Computed values

| compound | symmetry | functional | remark | net moment [μB/formula unit] |
|---|---|---|---|---|
| Co<sub>3</sub>In<sub>3</sub>P<sub>4</sub> | Pm, monoclinic | r2SCAN+rVV10 | the magnetic order is undecided | 0.4 |
| Co<sub>8</sub>Ni<sub>6</sub>Pd<sub>3</sub>Cu<sub>11</sub> | P4/mmm, tetragonal | r²SCAN | the magnetic order is undecided | 18.60 |